RuI2Cl2 (space group Cmmm); r²SCAN+rVV10; states at Fermi level with spin-orbit coupling: 0.43 per eV per atom
Ca4BiPO (space group No. 107); r2SCAN meta-GGA; powder d: 3.62 pm/V; largest d with pump and harmonic polarised alike: 7.72 pm/V; Miller ratio: 0.013 pm/V
TaNb2Mn (space group No. 139); r2SCAN meta-GGA; interband ε2 (0.5 eV): 44; interband ε2 (0.75 eV): 45; interband ε2 (1 eV): 36; interband ε2 (1.25 eV): 39; interband ε2 (1.5 eV): 33; interband ε2 (2 eV): 26
Mo2S2SeTe (space group P3m1), -3% biaxial strain in the (0001) plane; rev-vdW-DF2; volume: 19.2 Å³/atom
In2Si2O7 (space group C2/m), at 600 K; r2SCAN meta-GGA; cubic forces at classical thermal displacements percent of harmonic: 19; four phonon percent of heat carrying phonons scattering: 17; tunnelling percent of conductivity: 11
β-GaS (space group No. 194), temp. 600 K; r²SCAN+rVV10; median free path (heat carriers): 61 nm; median speed (heat carriers): 2.6 km/s; median lifetime (heat carriers): 18 ps
Tl3AsSeS3 (space group P63); r²SCAN+rVV10; nearest neighbours (As–S): 2.17 Å; nearest neighbours (As–Se): 2.33 Å; nearest neighbours (Tl–S): 3.01 Å
La2Pt4In3 (space group No. 64); r2SCAN meta-GGA; formation energy: -0.95 eV/atom
La5Pd2Al (space group No. 140); r2SCAN meta-GGA; interband ε2 (0.5 eV): 111; interband ε2 (0.75 eV): 74; interband ε2 (1 eV): 47; interband ε2 (1.25 eV): 37; interband ε2 (1.5 eV): 29; interband ε2 (2 eV): 18
Ca2GaRhO5 (space group Cmc21); r2SCAN meta-GGA; isochoric specific heat at 298 K: 0.526 J/(g K)
Ra3Sc2S6 (space group No. 139); r²SCAN+rVV10; volume: 28.7 Å³/atom
Rb3Tl3ZnF8 (space group No. 166); r²SCAN+SOC; valence spin splitting: 0.00 meV; valence spin splitting coefficient α: 0.00 eV Å; conduction spin splitting: 0.00 meV; conduction spin splitting coefficient α: 0.00 eV Å
Cs(NH3)OH (space group No. 12); r²SCAN+rVV10; volume: 12.4 Å³/atom
Fe2PdBr6Cl2 (space group P-3); r²SCAN+U+rVV10; energy above hull: 98 meV/atom; density: 3.86 g/cm³
Ba2ZnNbO6 (space group No. 225); r2SCAN meta-GGA; field gradient Vzz (Ba): 0.00 ×10²¹ V/m²; field gradient Vzz (Zn): 0.00 ×10²¹ V/m²; field gradient Vzz (Nb): 0.00 ×10²¹ V/m²; field gradient Vzz (O): 4.40 ×10²¹ V/m²; field gradient's asymmetry (O): 0.00; quadrupole coupling size (O): 2.73 MHz
(2 1 0)-oriented Ca2InPN4 surface (space group No. 31); DFT-LDA; surface energy: 1.08 J/m2
P2S7 (space group No. 14), chlorine on the sulfur site, Wyckoff position 4e at (0.45, 0.1, 0.62); r²SCAN+rVV10 with HSE06 band edges; zero phonon line (hole capture at charge 0): 1.64 eV; relaxation energy (hole capture at charge 0): 1.19 eV; mean phonon energy (hole capture at charge 0): 21 meV; lower bound on the Huang Rhys factor (hole capture at charge 0): 56.9; classical barrier to nonradiative capture (hole capture at charge 0): 0.04 eV
HgZn2Se3 (space group No. 9), aluminum on the zinc site, crystallographic site 4a located at 0.0, 0.42, 0.0; r²SCAN+rVV10 with HSE06 band edges; transition level above valence band (+1/0): 1.43 eV; transition level below conduction band (+1/0): 0.01 eV
CoSb2O6 (space group No. 162); r²SCAN+U; electron density of states mass: 0.30 m_e; effective density of conduction states at 300 K: 4.2e+18 per cm³; distance to the next conduction band of its spin: 1.47 eV; hole mass: 8.4 m_e; hole density of states mass: 12 m_e; effective density of valence states at 300 K: 1.1e+21 per cm³
Mg30CoHfO32 (space group No. 123); r²SCAN+U; formation energy: -2.95 eV/atom
V5Cr4Ru (space group No. 123); r2SCAN meta-GGA; permittivity at 633 nm (ε1): 18; permittivity at 633 nm (ε2): 31
Li9Al4Sn5 (space group No. 164); r2SCAN meta-GGA; states at Fermi level with spin-orbit coupling: 0.19 per eV per atom
La3Si2 (space group No. 127); r²SCAN0; formation energy: -0.79 eV/atom
(H3O)SO3Cl (space group No. 62); r²SCAN+rVV10; field gradient Vzz (S): 5.64 ×10²¹ V/m²; field gradient's asymmetry (S): 0.09; quadrupole coupling size (S): 9.46 MHz; highest NQR line (S): 4.74 MHz; field gradient Vzz (Cl): 33.9 ×10²¹ V/m²; field gradient's asymmetry (Cl): 0.01
TaPd7 (space group No. 139); r2SCAN meta-GGA; bulk modulus: 198 GPa
GaVO4 (space group No. 12), gallium-on-vanadium antisite defect, growth conditions giving the lowest defect formation energy; r²SCAN with HSE06 band edges (remark: further charges may be stable); formation energy with Fermi level at valence band top (charge 0): 3.89 eV; formation energy with Fermi level at valence band top (charge -1): 4.85 eV; formation energy with Fermi level at valence band top (charge -2): 6.64 eV
Rb2SrPa2O7 (space group I4/mmm); r2SCAN meta-GGA; electron mass (in the ab plane): 14 m_e
film of cubic Ca(111) on thortveitite-type Lu2Si2O7(110); r²SCAN+rVV10 with HSE06 band edges (remark: this method failed a lab check: a barrier's change between two metals on one substrate); electron barrier: 1.09 eV; hole barrier: 5.63 eV
Ca5Bi2Sb2 (space group No. 64); r²SCAN+rVV10; plasma frequency along a: 0.38 eV; plasma frequency along b: 0.99 eV; plasma frequency along c: 1.12 eV; highest plasma frequency of any direction: 1.12 eV
CaTi2Bi2O (space group No. 123); r2SCAN meta-GGA; electrons per atom (filled shells, O 2p): 4.9; band centre from the Fermi level (filled shells, O 2p): -6.32 eV
MgCdSi2P4 (space group No. 82), valence-band holes; HSE06+SOC; Seebeck coefficient at 300 K (doping 1e+18 per cm³): 494 μV/K; Seebeck coefficient at 300 K (doping 1e+19 per cm³): 317 μV/K; Seebeck coefficient at 300 K (doping 1e+20 per cm³): 212 μV/K; Seebeck coefficient at 300 K (doping 1e+21 per cm³): 110 μV/K
PdAu2 (space group No. 139); r2SCAN meta-GGA; interband ε2 (3 eV): 9.6; interband ε2 (5 eV): 5.0